First-principles data

Sc4BeSi5 (space group P4/m); r2SCAN meta-GGA; density 3.33 g/cm³; cohesive energy 4.93 eV/atom; states at Fermi level 0.34 per eV per atom